First-principles data

Formula; Symmetry; Case; Method; Remark; Result
NaTlSr2Br6; R3; -; HSE06; -; "calculated least direct gap 4.88 eV; calculated band gap with spin-orbit coupling 4.63 eV; calculated least direct gap with spin-orbit coupling 4.63 eV"
orthorhombic AgBiOF2; Cmcm, No. 63; -; r2SCAN; -; "elastic constant (C44) 31.6 GPa; elastic constant (C55) 31.2 GPa; elastic constant (C66) 23.1 GPa"
CaMgHgF6; P42nm; -; r2SCAN; -; "field gradient Vzz (Ca) 2.22 ×10²¹ V/m²; field gradient's asymmetry (Ca) 0.06; quadrupole coupling size (Ca) 2.19 MHz; highest NQR line (Ca) 0.470 MHz; field gradient Vzz (Mg) 0.66 ×10²¹ V/m²; field gradient's asymmetry (Mg) 0.27"
hexagonal La2O3; P-3m1; Ge on La's site next to a vacancy of La; HSE06; "the host may rearrange around Ge_La–v_La(-4); Ge_La–v_La(-4) may not be converged; Ge_La–v_La can rearrange into a lower defect"; binding energy (positive if they attract) (Ge_La(-1) + v_La(-3) → Ge_La–v_La(-4)) 0.08 eV